Formula  Space group  Theory  Result
In2SnGeSe4  P2/m  HISS+SOC  conventional cell volume 197.4 Å³; number of formula units Z 1
magnesium nickel antimonide Mg4NiSb  Cmce  r2SCAN meta-GGA  conventional cell volume 998.4 Å³; number of atoms in the cell 48; volume per atom 20.80 Å³
intermetallic Zn3AgCu2  P4/mmm  r²SCAN+SOC  conventional cell volume 80.87 Å³; number of atoms in the cell 6; volume per atom 13.48 Å³
Na3Pd4Ge4  I-43m  r2SCAN meta-GGA  conventional cell volume (22 atoms) 445.5 Å³
scandium boride ScB4  P4/mbm  r2SCAN meta-GGA  conventional cell volume 187.6 Å³; number of formula units Z 4
Sr3Ta6Si4O26  P-62m  r2SCAN meta-GGA  conventional cell volume 527.3 Å³; number of atoms in the cell 39
tantalum metal (Ta)  Fm-3m  GGA-PBEsol  conventional cell volume (4 atoms) 72.85 Å³
intermetallic HfIrCuAl  F-43m  GGA-PBEsol  conventional cell volume 241.7 Å³; number of formula units Z 4